Calculated properties

Compound  Space group  System  Functional  Remark  Result
Bi₂O₄Sr  #12  F_O defect, atomic position 4i: 0.33, 0, 0.58  HSE06  further charges may be stable  ε(-1/+1) − Ev 3.18 eV; Ec − ε(-1/+1) 0.60 eV
SrZrO3  Cmcm  at 5 GPa  PBEsol  doubtful  hole eff. mass (directional harmonic avg.) 1.798 m_e
HfLa₂MgO₆  #148  -  PET-OMAD-S+D3(BJ) (machine-learned potential)  -  volume per atom 12.8 Å³ per atom
AgRhF4  P21/c  -  r2SCAN with spin–orbit coupling  The undoped crystal's own electrons and holes change the coefficient by 10 μV/K or more up to 10¹⁸ per cm³ at 600 K and up to 10¹⁹ at 900 K, and the second set's often at heavier doping and lower temperature too. Those values hang on the gap, and on giving electrons and holes the same relaxation time. r2SCAN usually makes a gap too narrow. HSE06 gives these bands a gap of 2.27 eV  thermoelectric power of the undoped crystal at 600 K with density-of-states scattering 304 uV/K; thermoelectric power of the undoped crystal at 900 K with density-of-states scattering 132 uV/K
triclinic HfZrO₄(101) [baddeleyite (-101)] on an As₂Se₃(010) substrate  -  -  r2SCAN+rVV10 with HSE06 band edges  -  barrier height for holes going from HfZrO₄ to As₂Se₃ -2.36 eV; barrier height for electrons going from As₂Se₃ to HfZrO₄ 1.04 eV
Ca5Mg  Cmmm  -  r²SCAN  -  Ca 3d PDOS at EF (states/eV/Ca atom) 0.87
MoSe₁₀Ta₄  #8  -  HSE06  -  theoretical bandgap energy 0.00 eV
GaS₆Y₃  #36  -  r²SCAN  -  mean Bader effective charge QB of Y 2.05 e; mean Bader effective charge QB of Ga 1.32 e; mean Bader effective charge QB of S -1.25 e